Crystal & Symmetry & Method & Elastic constant (C44) [GPa] & Elastic constant (C55) [GPa] & Elastic constant (C66) [GPa] \\
\hline
Zn$_3$Mg$_8$Ba$_3$ & Immm & r2SCAN & 6.9 & 21.2 & 16.2 \\